Simulation summary

## Pb₀.₈₆₇Rh₀.₁₃₃Se (#225), configurationally random alloy
HSE06 results
remark: The cell didn't keep the structure that is given, since its atoms moved up to 1.2 Å from their sites, so its values are those of a distorted form
theoretical band-gap energy: 0.6 eV

## ordered InP₀.₈₇₅Sb₀.₁₂₅ (#115)
GW (G0W0 from HSE06) results
theoretical band-gap energy: 1.1 eV

## HgInAt4 (I-4)
PBEsol results
theoretical band-gap energy: 0.0 eV

## Sn₂Ga₃IrY₃ (#189)
r2SCAN results
theoretical band-gap energy: 0.0 eV

## cristobalite-type BAsO₄
DD-r²SCANH with spin-orbit coupling results
theoretical band-gap energy: 9.0 eV

## Ru₂VZr (#225)
TM results
theoretical band-gap energy: 0.0 eV

## MgAl2O4 (R3m)
HSE06 results
theoretical band-gap energy: 6.4 eV

## MnIr (#123), biaxially strained by +1.5% in the (001) plane
LDA (VWN) results
theoretical band-gap energy: 0.0 eV

## PtTi₂N (#166), in the unit cell of Ti₂RhN
rev-vdW-DF2 results
theoretical band-gap energy: 0.0 eV

## Pd15AuIn4 (P4/mmm)
r2SCAN results
theoretical band-gap energy: 0.0 eV

## GaIn₂Cu₃Se₆ (#5)
HSE06 results
theoretical band-gap energy: 0.9 eV